{"formula": "MgSnN", "sg": "No. 12", "xc": "r2SCAN+rVV10", "volume of the conventional unit cell (12 atoms) [Å³]": 215.4, "volume per atom [Å³]": 17.95}
{"formula": "ZrAs2O5", "sg": "No. 2", "xc": "r2SCAN+rVV10", "volume of the unit cell (16 atoms) [Å³]": 226.2}
{"formula": "Li2AuSn", "sg": "No. 216", "xc": "DFT-LDA", "cell volume V (Z = 4) [Å³]": 258.2}
{"formula": "Cs2PdH4", "sg": "No. 139", "xc": "r2SCAN meta-GGA", "volume of the unit cell [Å³]": 347.5, "number of atoms in the cell": 14, "volume per atom [Å³]": 24.82}
{"formula": "Pt2Ag", "sg": "No. 164", "xc": "r2SCAN meta-GGA", "volume of the conventional unit cell [Å³]": 47.29, "number of atoms in the cell": 3}
{"formula": "ilmenite-type lithium metaniobate", "sg": "No. 148", "xc": "HSE06+D3", "unit-cell volume (hexagonal axes, 30 atoms) [Å³]": 319.8}
{"formula": "TbB4", "sg": "P4/mbm", "xc": "BEEF-vdW", "cell volume V (20 atoms) [Å³]": 204.0}
{"formula": "Ga4SbAs3", "sg": "No. 8", "xc": "MACE-MPA-0 (machine-learned potential)", "cell volume V [Å³]": 404.0, "number of formula units Z": 2, "volume per atom [Å³]": 25.25}
{"formula": "Rh2Cu", "sg": "No. 10", "xc": "MACE-MPA-0 (machine-learned potential)", "unit-cell volume (6 atoms) [Å³]": 81.59, "volume per atom [Å³]": 13.60}
{"formula": "TlCu3Se2", "sg": "No. 164", "xc": "r2SCAN meta-GGA", "unit cell volume [Å³]": 151.1, "number of atoms in the cell": 6, "volume per atom [Å³]": 25.18}
{"formula": "Sc4Ga7Si", "sg": "Cm", "xc": "r2SCAN meta-GGA", "conventional cell volume [Å³]": 434.1, "number of atoms in the cell": 24, "volume per atom [Å³]": 18.09}
{"formula": "RbPu2S6", "sg": "No. 71", "xc": "r2SCAN+rVV10", "unit cell volume [Å³]": 451.1, "number of formula units Z": 2}
{"formula": "Zr6TiN6H2", "sg": "No. 160", "xc": "r2SCAN meta-GGA", "unit-cell volume (hexagonal axes, 45 atoms) [Å³]": 501.3}
{"formula": "Sc4WRu5", "sg": "No. 123", "xc": "GGA-PBEsol", "cell volume [Å³]": 156.1, "number of atoms in the cell": 10}
{"formula": "CrGaNb2O8", "sg": "No. 12", "xc": "GGA-PBEsol", "cell volume V [Å³]": 298.9, "number of formula units Z": 2, "volume per atom [Å³]": 12.45}
{"formula": "Sc6Pd2GaSn3", "sg": "I4mm", "xc": "SevenNet-l3i5 (machine-learned potential)", "unit cell volume (Z = 2) [Å³]": 502.3}
{"formula": "Co3Pt2Cu", "sg": "No. 12", "xc": "r2SCAN meta-GGA", "cell volume (12 atoms) [Å³]": 152.2, "volume per atom [Å³]": 12.69}
{"formula": "(NH4)3Ga2(PO4)3", "sg": "No. 15", "xc": "r2SCAN meta-GGA", "unit-cell volume [Å³]": 1160, "number of atoms in the cell": 128}
{"formula": "BeZnPbTe3", "sg": "No. 9", "xc": "r2SCAN meta-GGA", "unit cell volume (24 atoms) [Å³]": 726.1}
{"formula": "InNb3O9", "sg": "No. 26", "xc": "r2SCAN meta-GGA", "unit cell volume (26 atoms) [Å³]": 333.3}
{"formula": "YCuTe2", "sg": "No. 156", "xc": "r2SCAN+rVV10", "unit cell volume (4 atoms) [Å³]": 111.0}
{"formula": "Y2ScAlN4", "sg": "Pmm2", "xc": "HSE06 hybrid DFT", "volume of the conventional unit cell (8 atoms) [Å³]": 98.13}
{"formula": "YAgS2", "sg": "No. 10", "xc": "PET-OMAD-S (machine-learned potential)", "cell volume (8 atoms) [Å³]": 179.0}
{"formula": "CaMgSi3", "sg": "No. 31", "xc": "TM", "volume of the conventional unit cell [Å³]": 219.0, "number of formula units Z": 2}